Computed values

Y5Sb3S (P6_3/mcm) was studied in r2SCAN+rVV10, where its bulk modulus equals 79 GPa.